TiRh₄Zn₂Al (P4/mmm, #123)
functional: DFT-HSE06
DOS within ~0.2 eV of EF: 0.164 states/eV per atom

Pd₂RhSn (I4̄m2, #119)
functional: DFT-r2SCAN
ε″ (interband, 3 eV): 10
ε″ (interband, 5 eV): 5.9

BaSr₂ (Pnma, #62)
functional: DFT-r2SCAN
convex hull distance ΔE_hull: 0.0 meV/atom
E_coh: 1.90 eV atom⁻¹
D_calc: 2.87 g/cc

YMoN3 (Cmcm)
functional: AM05
calculated direct band gap: 0.848 eV

Th₂TaVN₆ (P2₁/c, #14)
functional: DFT-r2SCAN
occupation n_6d per Th atom: 1.5
occupied Th 6d band center relative to the valence band maximum: -3.60 eV
occupation n_5f per Th atom: 0.7
occupied Th 5f band center relative to the valence band maximum: -2.24 eV
occupation n_5d per Ta atom: 2.6
occupied Ta 5d band center relative to the valence band maximum: -4.05 eV

ordered Hg₀.₅Zn₀.₅SnAs₂ (I4̄, #82)
functional: r2SCAN+rVV10
volume per atom: 26.5 Å³ per atom

Al₀.₇₇Hf₀.₁₅Zr₀.₀₈O₁.₆₁₅ glass
functional: r2SCAN+rVV10
remark: a learned potential made the glass
material density: 4.612 g/cc
modulus of elasticity in tension: 163.980 GPa
mean coordination of the cations: 5.060
bond length averaged over all bonds: 1.898 Å
energy of formation from the elements: -3.347 eV atom⁻¹

Tb₃Ir₃Ga₈ (Immm, #71)
functional: DFT-r2SCAN
reflectivity at 450 nm: 48 %
reflectivity at 550 nm: 51 %
reflectivity at 633 nm: 50 %
reflectivity at 650 nm: 50 %

Pb₃ZrTi₂O₉ (Pmm2, #25), vacancy on the titanium sublattice
functional: r2SCAN with HSE06 band edges
ZPL of the conduction-band-to-defect transition (initial charge state 0): 2.63 eV
E_rel (e⁻ capture at q = 0): 1.14 eV
mean phonon energy ħω for electron capture at q = 0: 103 meV
luminescence band maximum for radiative capture of an electron by the defect with charge 0: 1.50 eV
emission bandwidth at 300 K for electron capture by a center of charge 0: 0.82 eV

Sr2BiRhO6 (C2/m), gap: own, wavelength: 248, period: 100, width: 30, height: 150
functional: r2SCAN with the gap of VASP's r2SCAN, with independent particles
thin-film refractive index (n) at λ = 248 nm: 1.81
optical constant k of the film at 248 nm: 1.12

Mg2Ir5SnSi2 (P4/mbm)
functional: DFT-r2SCAN
unscreened plasma energy of the conduction electrons: 4.31 eV
smallest principal Drude plasma energy ħω_p: 2.93 eV
lowest plasmon frequency: 19.96 eV
quasi-static Q_LSPR (−ε1/ε2) at 633 nm: 0.27
absorptance averaged over the solar spectrum in the opaque limit: 41 %

C₁₆H₃₀N₄O₂S₂ (P1̄, #2)
functional: r2SCAN+rVV10 shifted to the HSE06 gap
direct absorption onset at α = 1 μm⁻¹: 3.92 eV
calculated offset of the absorption onset above the band gap: 0.09 eV
direct absorption onset at α = 10 μm⁻¹: 4.06 eV
α at 589 nm (direct transitions only): 0.00 per μm
ideal solar cell efficiency for a 0.5 μm thick absorber with direct absorption only: 0.1 %

Ba₄MgSb₃O₁₂ (Im3̄m, #229)
functional: DFT-r2SCAN
ε″ (interband, 3 eV): 0.02
ε″ (interband, 5 eV): 1.5

Ca2NiPdSn4 (Amm2)
functional: DFT-r2SCAN
volume per atom: 22.5 Å³ per atom

diamond (carbon)
functional: DFT (LDA)
shear modulus (isotropic average): 544 GPa
polycrystalline Young's modulus E: 1176 GPa
effective isotropic Poisson ratio: 0.0809
C11: 1105 GPa
C12: 149 GPa
C13: 149 GPa
observed: shear modulus 536 GPa (diamond, treated as isotropic solid), Young's modulus 1140 GPa (diamond), Poisson's ratio 0.068 (diamond, isotropic-solid value), C11 1076 GPa (diamond, single crystal, 293 K, ultrasonic), C12 125 GPa (diamond, 300 K)

hexagonal antiperovskite Ba3SbN (P63/mmc), Sb on N's site
functional: r2SCAN+rVV10 with HSE06 band edges
ZPL of the conduction-band-to-defect transition (initial charge state +1): 0.80 eV
E_rel (e⁻ capture at q = +1): 0.38 eV
mean phonon energy ħω for electron capture at q = +1: 34 meV
lower-bound estimate of the Huang–Rhys parameter S for electron trapping in charge state +1: 11.4
luminescence band maximum for radiative capture of an electron by the defect with charge +1: 0.42 eV

Sc₅FeCu₄ (P4/mmm, #123)
functional: DFT-r2SCAN
lightness in the CIE L*a*b* color space: 69
CIELAB a*: 3
b* value: 7
CIELAB chroma C*: 7

Cs₆MgCl₈ (Fm3̄m, #225)
functional: r2SCAN+rVV10
calculated band gap: 4.66 eV

Ba₃SrNb₂O₉ (P3̄m1, #164), (0001) biaxial strain, ε = -1.2%
functional: DFT-r2SCAN
strain energy per atom: 2.876 meV/atom
average in-plane stress (tensile positive): -2.453 GPa

TlSiF₅ (Imm2, #44)
functional: DFT-r2SCAN
occupation n_2p per F atom: 5.6
occupied F 2p band center relative to the valence band maximum: -3.17 eV

InWN3 (Pmc21), on the lattice of YWN3
functional: DFT-r2SCAN
energy at which optical absorption first reaches 10 per micrometre: 2.098 eV
589 nm reflectivity: 37.20 %
index of refraction at 589 nm: 4.067
absorption index k at 589 nm: 0.481
index of refraction at 193 nm: 2.315
absorption index k at 193 nm: 1.686

ScZnGa (P6₃mc, #186)
functional: DFT-r2SCAN
λ_dip (reflectance): 390 nm
R_min at the reflectivity dip: 43 %

KH₂TeCl₈ (P1̄, #2)
functional: r2SCAN+rVV10
H–Cl nearest-neighbor distance: 1.30 Å
Te–Cl nearest-neighbor distance: 2.45 Å
K–Cl nearest-neighbor distance: 3.09 Å

YBiSe₃ (P2₁/m, #11), bismuth on the selenium site, 2e site, x = 0.75, y = 0.25, z = -0.02, in the growth limit that most favours the defect
functional: r2SCAN+rVV10 with HSE06 band edges
remark: further charges may be stable
defect formation energy at the valence band maximum (q = +3): -0.69 eV
defect formation energy at the valence band maximum (q = +2): 0.03 eV
defect formation energy at the valence band maximum (q = +1): 0.39 eV
defect formation energy at the valence band maximum (q = 0): 0.79 eV
defect formation energy at the valence band maximum (q = -1): 1.56 eV

InSbSe₃ (Cmc2₁, #36)
functional: rVV10
frequency of the lowest Γ-point optical mode (negative values denote imaginary frequencies): 27.13 1/cm

BiGa₂Se₄ (P4/nnc, #126), at 600 kelvin
functional: r2SCAN+rVV10
a-axis lattice thermal conductivity: 1.1 W/mK
lattice thermal conductivity along the b axis: 1.1 W/mK
lattice thermal conductivity κl in the c direction: 2.4 W/mK

AgIn₃Sb₂Te₂ (P4̄m2, #115), (001) biaxial strain, ε = +1%
functional: GAM
frequency of the lowest Γ-point optical mode (negative values denote imaginary frequencies): 28.95 1/cm

glassy Fe₀.₈₄B₀.₁₆
functional: DFT-r2SCAN
remark: a learned potential made the glass; this method failed its lab check
phonon thermal conductivity at 300 K: 0.93 W/mK

SiAs₄Se₈ (311) (F4̄3m, #216), As-terminated, with a half-occupied layer of Se and As beneath, from the bulk band edges
functional: r2SCAN+rVV10
surface ionization potential (IP): 5.09 eV

nickel(II) selenite (NiSeO₃) (Pnma, #62)
functional: r2SCAN+U
rms displacement of Ni along the a axis at 298 K: 0.073 Å
u_rms(Ni) along b at 298 K: 0.071 Å
rms vibrational amplitude of nickel in the c direction at 298 K: 0.071 Å
rms displacement of Se along the a axis at 298 K: 0.063 Å
u_rms(Se) along b at 298 K: 0.069 Å
rms vibrational amplitude of selenium in the c direction at 298 K: 0.062 Å

Sc4InAl2N7 (R-3m)
functional: DFT-r2SCAN
me*: 0.45 m_e

LaMg₆Ga₂ (P4/mmm, #123)
functional: DFT-r2SCAN
stiffness matrix element C11: 87.3 GPa
stiffness matrix element C12: 29.4 GPa
stiffness matrix element C13: 33.8 GPa
stiffness matrix element C33: 73.2 GPa
stiffness matrix element C44: 41.3 GPa
stiffness matrix element C66: 46.7 GPa